Computed values

crystal  symmetry  functional  result
BaSnHfZrO6  Fmm2  PBE  cell volume (80 atoms) 1193 Å³; volume per atom 14.91 Å³
potassium dysprosium copper oxide KDyCu$_6$O$_8$  Pm$\bar{3}$, cubic  r²SCAN+U  unit cell volume (16 atoms) 177.1 Å³
zirconium titanium nickel silicide ZrTiNi$_2$Si$_2$  R3m, rhombohedral  LAK  cell volume V (hexagonal axes) 282.3 Å³; number of formula units Z 3
silicon carbide (SiC)  P$\bar{3}$m1, trigonal  HSE06  conventional cell volume 84.58 Å³; number of atoms in the cell 8
nickel lead arsenide Ni$_7$Pb$_4$As$_6$  R$\bar{3}$m, rhombohedral  r²SCAN  conventional cell volume (hexagonal axes) 914.4 Å³; number of atoms in the cell 51
BaMg$_2$Zn$_2$ intermetallic  C2/m, monoclinic  MACE-MPA-0 (machine-learned potential)  unit cell volume 272.9 Å³; number of atoms in the cell 10
Ca4Mg4SnGe3  I4mm  PBEsol  conventional cell volume 579.1 Å³; number of formula units Z 2
SrIrZn2  R-3m  PBEsol  cell volume (hexagonal axes) 251.0 Å³; number of atoms in the cell 12; volume per atom 20.91 Å³
CaGeSBr  P$\bar{3}$m1, trigonal  r²SCAN+rVV10  unit cell volume (Z = 2) 215.7 Å³
calcium titanium nitride CaTiN$_2$  P4/nmm, tetragonal  r²SCAN  unit cell volume 107.5 Å³; number of formula units Z 2
graphite (carbon)  P6$_3$/mmc, hexagonal  LDA  unit cell volume (4 atoms) 33.40 Å³
InGaAlN3  P63mc  PBEsol  unit cell volume 148.5 Å³; number of atoms in the cell 12
Ir$_2$AgRh$_3$Ni$_2$Al$_8$  Amm2, orthorhombic  r²SCAN  unit-cell volume 424.7 Å³; number of formula units Z 2
TiRuCN  R3m, rhombohedral  PBEsol  volume of the unit cell (hexagonal axes, 12 atoms) 118.2 Å³; volume per atom 9.846 Å³
Rn  Im$\bar{3}$m, cubic  PET-MAD-S 1.6+D3(BJ) (machine-learned potential)  volume of the conventional unit cell (2 atoms) 139.0 Å³
Bi$_3$Sb$_2$Se  C2/m, monoclinic  r²SCAN+rVV10  unit cell volume 365.1 Å³; number of atoms in the cell 12; volume per atom 30.43 Å³
gallium aluminum arsenide GaAlAs$_2$  P3m1, trigonal  MACE-MPA-0 (machine-learned potential)  conventional cell volume (12 atoms) 283.2 Å³
Al$_5$P$_2$As$_3$  I$\bar{4}$m2, tetragonal  HSE06  unit-cell volume 437.3 Å³; number of formula units Z 2
Ge$_3$Si$_3$N$_8$  Cc, monoclinic  r²SCAN  unit cell volume (56 atoms) 637.2 Å³
Zn2Al  Cmmm  HISS  conventional cell volume 186.4 Å³; number of atoms in the cell 12
Hf$_2$AsSe$_2$  R$\bar{3}$m, rhombohedral  r²SCAN+D4  unit cell volume (hexagonal axes) 346.6 Å³; number of atoms in the cell 15
SiSn  Pm$\bar{3}$m, cubic  PET-OMat-S (machine-learned potential)  volume of the unit cell 43.05 Å³; number of formula units Z 1
C$_8$H$_7$N$_3$O  P2$_1$/c, monoclinic  r²SCAN+rVV10  conventional cell volume (76 atoms) 705.3 Å³; volume per atom 9.280 Å³
Nb3V  Fm-3m  PET-OMAD-S (machine-learned potential)  unit-cell volume 263.2 Å³; number of atoms in the cell 16